Task: estimate the r2SCANh result for Co2Al3V5O20 [Cmcm] (element: Li).
Answer: capacity on filling it with Li 34 mAh/g